Computed values

With r2SCAN shifted to the HSE06 gap, we obtain for CaB2S4 [Cccm] an onset of direct absorption at 1 per μm of 4.61 eV, a calculated onset above band gap of 1.35 eV, an onset of direct absorption at 10 per μm of 5.01 eV, a direct absorption at 589 nm of 0.00 per μm and an efficiency of an ideal solar cell 0.5 μm thick by direct absorption of 0.0 %. Calculations on kyanite-type Al2GeO5 [P-1] with r2SCAN shifted to the HSE06 gap yield an onset of direct absorption at 1 per μm of 6.17 eV, a calculated onset above band gap of 0.13 eV, an onset of direct absorption at 10 per μm of 6.88 eV, a direct absorption at 589 nm of 0.00 per μm and an efficiency of an ideal solar cell 0.5 μm thick by direct absorption of 0.0 %. Calculations on CaAsO2Br [P2_1/m] with r2SCAN shifted to the HSE06 gap yield an onset of direct absorption at 1 per μm of 5.12 eV, a calculated onset above band gap of 0.58 eV, an onset of direct absorption at 10 per μm of 5.25 eV, a direct absorption at 589 nm of 0.00 per μm and an efficiency of an ideal solar cell 0.5 μm thick by direct absorption of 0.0 %. Calculations on InBeNaF4 [P2_1/m] with r2SCAN+rVV10 shifted to the HSE06 gap yield an onset of direct absorption at 1 per μm of 4.25 eV, a calculated onset above band gap of 0.37 eV, an onset of direct absorption at 10 per μm of 4.26 eV, a direct absorption at 589 nm of 0.00 per μm and an efficiency of an ideal solar cell 0.5 μm thick by direct absorption of 0.0 %. With r2SCAN+rVV10 shifted to the HSE06 gap, we obtain for CaLi2At4 [C2/m] an onset of direct absorption at 1 per μm of 3.69 eV, a calculated onset above band gap of 0.12 eV, an onset of direct absorption at 10 per μm of 4.45 eV, a direct absorption at 589 nm of 0.00 per μm and an efficiency of an ideal solar cell 0.5 μm thick by direct absorption of 0.7 %. With r2SCAN+U shifted to the HSE06 gap, we obtain for nickel difluoride [Pbcn] an onset of direct absorption at 1 per μm of 6.23 eV, a calculated onset above band gap of 0.16 eV, an onset of direct absorption at 10 per μm of 6.54 eV, a direct absorption at 589 nm of 0.00 per μm and an efficiency of an ideal solar cell 0.5 μm thick by direct absorption of 0.0 %. With r2SCAN+rVV10 shifted to the HSE06 gap, we obtain for PaLi2Br6 [P-31m] an onset of direct absorption at 1 per μm of 3.38 eV, a calculated onset above band gap of 0.05 eV, an onset of direct absorption at 10 per μm of 5.89 eV, a direct absorption at 589 nm of 0.00 per μm and an efficiency of an ideal solar cell 0.5 μm thick by direct absorption of 0.4 %. With r2SCAN+U shifted to the HSE06 gap, we obtain for Li3Fe(CO3)(PO4) [P21/m] an onset of direct absorption at 1 per μm of 5.99 eV, a calculated onset above band gap of 1.77 eV, a direct absorption at 589 nm of 0.00 per μm and an efficiency of an ideal solar cell 0.5 μm thick by direct absorption of 0.0 %. With r2SCAN shifted to the HSE06 gap, we obtain for Yb2CaO4 [Pnma] an onset of direct absorption at 1 per μm of 4.76 eV, a calculated onset above band gap of 0.19 eV, an onset of direct absorption at 10 per μm of 4.87 eV, a direct absorption at 589 nm of 0.00 per μm and an efficiency of an ideal solar cell 0.5 μm thick by direct absorption of 0.0 %. With r2SCAN shifted to the HSE06 gap, we obtain for Na2LaYO4 [P2/m] an onset of direct absorption at 1 per μm of 5.79 eV, a calculated onset above band gap of 0.44 eV, an onset of direct absorption at 10 per μm of 6.13 eV, a direct absorption at 589 nm of 0.00 per μm and an efficiency of an ideal solar cell 0.5 μm thick by direct absorption of 0.0 %. Calculations on NaLiTlF5 [C2/c] with r2SCAN shifted to the HSE06 gap yield an onset of direct absorption at 1 per μm of 5.75 eV, a calculated onset above band gap of 0.60 eV, an onset of direct absorption at 10 per μm of 6.13 eV, a direct absorption at 589 nm of 0.00 per μm and an efficiency of an ideal solar cell 0.5 μm thick by direct absorption of 0.0 %. With r2SCAN+rVV10 shifted to the HSE06 gap, we obtain for TcTl3F7 [Cm] an onset of direct absorption at 1 per μm of 3.93 eV, a calculated onset above band gap of 0.08 eV, an onset of direct absorption at 10 per μm of 4.88 eV, a direct absorption at 589 nm of 0.00 per μm and an efficiency of an ideal solar cell 0.5 μm thick by direct absorption of 0.1 %. With r2SCAN+rVV10 shifted to the HSE06 gap, we obtain for C3H8CaNO7P [P2_1] an onset of direct absorption at 1 per μm of 6.97 eV, a calculated onset above band gap of 0.23 eV, an onset of direct absorption at 10 per μm of 7.12 eV, a direct absorption at 589 nm of 0.00 per μm and an efficiency of an ideal solar cell 0.5 μm thick by direct absorption of 0.0 %. With r2SCAN shifted to the HSE06 gap, we obtain for AlFeLa3S7 [P6_3] an onset of direct absorption at 1 per μm of 3.57 eV, a calculated onset above band gap of 0.93 eV, an onset of direct absorption at 10 per μm of 3.77 eV, a direct absorption at 589 nm of 0.00 per μm and an efficiency of an ideal solar cell 0.5 μm thick by direct absorption of 1.7 %. Calculations on TaFeCa2O6 [P2_1/m] with r2SCAN+U shifted to the HSE06 gap yield an onset of direct absorption at 1 per μm of 3.78 eV, a calculated onset above band gap of 0.34 eV, a direct absorption at 589 nm of 0.00 per μm and an efficiency of an ideal solar cell 0.5 μm thick by direct absorption of 0.5 %. Calculations on BeAgCsCl4 [P2_1/m] with r2SCAN+rVV10 shifted to the HSE06 gap yield an onset of direct absorption at 1 per μm of 5.71 eV, a calculated onset above band gap of 0.66 eV, an onset of direct absorption at 10 per μm of 6.22 eV, a direct absorption at 589 nm of 0.00 per μm and an efficiency of an ideal solar cell 0.5 μm thick by direct absorption of 0.0 %. With r2SCAN shifted to the HSE06 gap, we obtain for Sr2S2O7 [Cm] an onset of direct absorption at 1 per μm of 6.69 eV, a calculated onset above band gap of 0.04 eV, an onset of direct absorption at 10 per μm of 6.82 eV, a direct absorption at 589 nm of 0.00 per μm and an efficiency of an ideal solar cell 0.5 μm thick by direct absorption of 0.0 %. Calculations on Sm2SiO4Te [Pbcm] with r2SCAN shifted to the HSE06 gap (remark: 4f levels left out) yield an onset of direct absorption at 1 per μm of 3.09 eV, a calculated onset above band gap of 0.29 eV, an onset of direct absorption at 10 per μm of 3.36 eV, a direct absorption at 589 nm of 0.00 per μm and an efficiency of an ideal solar cell 0.5 μm thick by direct absorption of 3.4 %. With r2SCAN+U shifted to the HSE06 gap, we obtain for MnBa3Sb2O9 [C2/c] an onset of direct absorption at 1 per μm of 3.77 eV, a calculated onset above band gap of 0.71 eV, an onset of direct absorption at 10 per μm of 4.45 eV, a direct absorption at 589 nm of 0.00 per μm and an efficiency of an ideal solar cell 0.5 μm thick by direct absorption of 0.8 %. With r2SCAN+rVV10 shifted to the HSE06 gap, we obtain for Ga2S3 [I41md] an onset of direct absorption at 1 per μm of 3.80 eV, a calculated onset above band gap of 0.05 eV, an onset of direct absorption at 10 per μm of 4.51 eV, a direct absorption at 589 nm of 0.00 per μm and an efficiency of an ideal solar cell 0.5 μm thick by direct absorption of 0.3 %. With r2SCAN+U shifted to the HSE06 gap, we obtain for CaVF4 [C2/c] an onset of direct absorption at 1 per μm of 4.30 eV, a calculated onset above band gap of 0.72 eV, an onset of direct absorption at 10 per μm of 9.19 eV, a direct absorption at 589 nm of 0.00 per μm and an efficiency of an ideal solar cell 0.5 μm thick by direct absorption of 0.0 %. Calculations on C10H28ClN5O11S [C2] with r2SCAN+rVV10 shifted to the HSE06 gap yield an onset of direct absorption at 1 per μm of 5.96 eV, a calculated onset above band gap of 0.43 eV, an onset of direct absorption at 10 per μm of 7.02 eV, a direct absorption at 589 nm of 0.00 per μm and an efficiency of an ideal solar cell 0.5 μm thick by direct absorption of 0.0 %. With r2SCAN+rVV10 shifted to the HSE06 gap, we obtain for C10H10F2N2O4 [P21] an onset of direct absorption at 1 per μm of 4.96 eV, a calculated onset above band gap of 0.04 eV, an onset of direct absorption at 10 per μm of 4.96 eV, a direct absorption at 589 nm of 0.00 per μm and an efficiency of an ideal solar cell 0.5 μm thick by direct absorption of 0.0 %. Calculations on N3H13S2O8 [C2] with r2SCAN+rVV10 shifted to the HSE06 gap yield an onset of direct absorption at 1 per μm of 8.50 eV, a calculated onset above band gap of 1.52 eV, an onset of direct absorption at 10 per μm of 9.37 eV, a direct absorption at 589 nm of 0.00 per μm and an efficiency of an ideal solar cell 0.5 μm thick by direct absorption of 0.0 %. With r2SCAN shifted to the HSE06 gap, we obtain for TmK3Sb2O6 [P-3m1] (remark: 4f levels left out) an onset of direct absorption at 1 per μm of 4.27 eV, a calculated onset above band gap of 0.50 eV, an onset of direct absorption at 10 per μm of 4.40 eV, a direct absorption at 589 nm of 0.00 per μm and an efficiency of an ideal solar cell 0.5 μm thick by direct absorption of 0.0 %. With r2SCAN shifted to the HSE06 gap, we obtain for AgCs5F6 [C2/m] an onset of direct absorption at 1 per μm of 6.53 eV, a calculated onset above band gap of 1.58 eV, an onset of direct absorption at 10 per μm of 7.04 eV, a direct absorption at 589 nm of 0.00 per μm and an efficiency of an ideal solar cell 0.5 μm thick by direct absorption of 0.0 %. Calculations on Os2RaF12 [P-1] with r2SCAN+rVV10 shifted to the HSE06 gap yield an onset of direct absorption at 1 per μm of 3.72 eV, a calculated onset above band gap of 0.05 eV, an onset of direct absorption at 10 per μm of 6.20 eV, a direct absorption at 589 nm of 0.00 per μm and an efficiency of an ideal solar cell 0.5 μm thick by direct absorption of 0.5 %. With r2SCAN+rVV10 shifted to the HSE06 gap, we obtain for CdCN3H6I3 [Cc] an onset of direct absorption at 1 per μm of 3.91 eV, a calculated onset above band gap of 0.10 eV, an onset of direct absorption at 10 per μm of 4.39 eV, a direct absorption at 589 nm of 0.00 per μm and an efficiency of an ideal solar cell 0.5 μm thick by direct absorption of 0.1 %. With r2SCAN shifted to the HSE06 gap, we obtain for ordered NaBr0.25Cl0.75O3 [R3] an onset of direct absorption at 1 per μm of 6.80 eV, a calculated onset above band gap of 0.00 eV, an onset of direct absorption at 10 per μm of 6.80 eV, a direct absorption at 589 nm of 0.00 per μm and an efficiency of an ideal solar cell 0.5 μm thick by direct absorption of 0.0 %. With r2SCAN+rVV10 shifted to the HSE06 gap, we obtain for Pu2CaCl8 [C2/m] an onset of direct absorption at 1 per μm of 3.81 eV, a calculated onset above band gap of 0.35 eV, an onset of direct absorption at 10 per μm of 5.49 eV, a direct absorption at 589 nm of 0.00 per μm and an efficiency of an ideal solar cell 0.5 μm thick by direct absorption of 0.3 %. Calculations on ordered SrSe0.5S0.5 [P4/mmm] with r2SCAN+rVV10 shifted to the HSE06 gap yield an onset of direct absorption at 1 per μm of 3.75 eV, a calculated onset above band gap of 0.53 eV, an onset of direct absorption at 10 per μm of 3.90 eV, a direct absorption at 589 nm of 0.00 per μm and an efficiency of an ideal solar cell 0.5 μm thick by direct absorption of 0.6 %. With r2SCAN+rVV10 shifted to the HSE06 gap, we obtain for gadolinium(III) iodide [R-3] an onset of direct absorption at 1 per μm of 4.07 eV, a calculated onset above band gap of 0.41 eV, an onset of direct absorption at 10 per μm of 4.24 eV, a direct absorption at 589 nm of 0.00 per μm and an efficiency of an ideal solar cell 0.5 μm thick by direct absorption of 0.0 %.